Calculated properties

Task: estimate the r2SCAN result for tetragonal V2MoAl (P4/mmm, tetragonal).
Answer: unscreened plasma energy of the conduction electrons 2.74 eV, minimum Drude plasma frequency over polarization directions 1.69 eV, lowest-energy plasmon 16.18 eV, plasmonic quality factor −ε_1/ε_2 at 633 nm 0.02, solar absorptivity of the opaque material 39 % and T_vis of a 10 nm film 15 %

Task: estimate the HSE06 result for Y4Ti3SnO14 (R-3m).
Answer: theoretical smallest direct band-gap energy E_g,dir 4.79 eV and theoretical E_g (with SOC) 4.76 eV

Task: estimate the r2SCAN + SOC result for AgCd2GaTe4 (I-42m) (remark: The undoped crystal's own electrons and holes change the coefficient by 10 μV/K or more up to 10¹⁸ per cm³ at 900 K, and the second set's often at heavier doping and lower temperature too. Those values hang on the gap, and on giving electrons and holes the same relaxation time. r2SCAN usually makes a gap too narrow. HSE06 gives these bands a gap of 1.18 eV).
Answer: conductivity-to-relaxation-time ratio (undoped, a direction, 600 K) 0.0013 ×10¹⁸ per Ω m s, conductivity-to-relaxation-time ratio (undoped, a direction, 900 K) 0.032 ×10¹⁸ per Ω m s, intrinsic electrical conductivity in the c direction divided by the relaxation time at 600 K 0.0014 ×10¹⁸ per Ω m s and intrinsic electrical conductivity in the c direction divided by the relaxation time at 900 K 0.032 ×10¹⁸ per Ω m s

Q: What does r2SCAN with HSE06 band edges give for N incorporated on the O sublattice in triclinic SrGeO3 (P-1, triclinic) (Wyckoff position 2i (0.31, 0.63, 0.67), at the chemical potential limit that most favours the defect)?
A: The formation energy for E_F in the middle of the band gap is 2.43 eV.

Task: estimate the PBEsol+DMFT result for orthorhombic NbPtAl2 (Cmmm, orthorhombic).
Answer: theoretical bandgap energy 0.0 eV

Q: What does r2SCAN with HSE06 band edges give for P on Si's site in Y3CuSiS7 (P63) (in the growth that favours it most) (remark: further charges may be stable)?
A: The formation energy for E_F in the middle of the band gap is 0.32 eV.

Task: estimate the r2SCAN + SOC result for holes in Ca3TeSe2 (P-3m1).
Answer: Seebeck coefficient at 900 K and a carrier concentration of 1e+18 cm⁻³ 581 μV K⁻¹, Seebeck coefficient at 900 K and a carrier concentration of 1e+19 cm⁻³ 384 μV K⁻¹, Seebeck coefficient at 900 K and a carrier concentration of 1e+20 cm⁻³ 199 μV K⁻¹ and Seebeck coefficient at 900 K and a carrier concentration of 1e+21 cm⁻³ 78 μV K⁻¹

Task: estimate the r2SCAN result for triclinic Nd2MoTe4O14 (P-1, triclinic) (remark: 4f levels left out).
Answer: theoretical bandgap energy 3.6 eV